HSE06 hybrid DFT gives the (221) surface of Cr1 F8 Sc2 [C2/m, no. 12] (outermost layer F (out of ScF), subsurface CrF (out of CrF₂) and 2 F, from the bulk band edges) an E_vac − E_VBM of 5.77 eV.

rev-vdW-DF2 gives Ir7 Nb1 [Fm-3m, no. 225] (cell parameters taken from ZrIr₇) a near-Fermi-level density of states (DOS, window half-width ≈ 0.2 eV) of 0.817 states/eV per atom.

r2SCAN+rVV10 predicts that Bi2 La1 Mg1 [P4/mmm, no. 123] has an ε2^inter(0.5 eV) of 63, an ε2^inter(0.75 eV) of 25, an ε2^inter(1 eV) of 18, an ε2^inter(1.25 eV) of 12, an ε2^inter(1.5 eV) of 7.3 and an ε2^inter(2 eV) of 7.0.

r2SCAN+U gives strontium manganate(VI) (SrMnO₄) [P2₁/c, no. 14] a rigidity modulus of 28.0 GPa, an E of 72.7 GPa, a Poisson ratio (ν) of 0.30, a calculated density of 4.02 g cm⁻³, an inverse volume compressibility of 59.6 GPa and a universal elastic anisotropy index of 0.96.

r2SCAN with HSE06 band edges gives O vacancy in CaMgGe2O6 [C2/c] (site 8f at 0.14 0.26 0.66) (remark: further charges may be stable) a (0/2+) charge transition level above the VBM of 2.53 eV and a (0/2+) charge transition level below the CBM of 2.64 eV.

r2SCAN meta-GGA predicts that zinc nitride fluoride (Zn₂NF) [I-42d, no. 122] has a position of the strongest Raman peak of 191 cm⁻¹, a percentage contribution of the strongest mode to the total integrated Raman intensity of 74, a scattering efficiency of the most intense Raman band of 1700 ×10⁻⁹ per cm per sr, a total Raman scattering efficiency S of 2200 ×10⁻⁹ per cm per sr and an average electronic dielectric constant of 4.58.

DFT (PBEsol) predicts that Bi2 Co1 Hf4 Zr2 [Amm2, no. 38] (remark: without LO-TO splitting) has a top zone-centre optical mode of 204 cm⁻¹.

r2SCAN meta-GGA predicts that amorphous SnO₂-In₂O₃-Ga₂O₃ (molar ratio 63:26.7:10.3) (remark: a learned potential made the glass) has a dielectric constant κ (static) of 15.388.

r2SCAN meta-GGA predicts that amorphous H₂₂Si₇₈ (2.140 g/cm3) (remark: a learned potential made the glass) has a dielectric constant κ (static) of 12.0.

r2SCAN meta-GGA gives Ti2CrIr2PdAl2 [P-4m2] an E_form of -0.83 eV per atom.

r2SCAN meta-GGA gives B-Ta2O5 [C2/c] a static k value of 32.2. In experiments on Ta2O5 (phase not stated), the static permittivity is 25 (298 K, approximate).

r2SCAN+rVV10 predicts that Fm-3m Rb2Te(111) on R-3c Ga2O3(0001) has a work per unit area to separate the interface into two free surfaces of 0.58 J m-2, a shortest film–substrate distance of 2.59 angstrom and an interfacial dipole energy of -1.20 eV.

r2SCAN+rVV10 gives the (010) surface of Ce1 Hf7 O16 [P1, no. 1] a specific surface energy of 1.54 J m-2.

r2SCAN meta-GGA gives Ga1 Ru4 Ta3 [P4/mmm, no. 123] a volume per atom of 15.1 A^3/atom.

DFT (PBEsol) predicts that B3 Ga4 N6 Sb1 [R3m, no. 160] has a volume per atom of 10.6 A^3/atom.

r2SCAN meta-GGA predicts that Li7 Nb1 O6 [R3, no. 146] has an upper bound on the polarization switching barrier of 364 meV/atom, a polar double-well depth (upper bound) of 78.0 meV/atom, an upper bound on the theoretical polarization switching field of 216 MV/cm and an energy of the nonpolar reference structure relative to the polar phase of 364 meV/atom.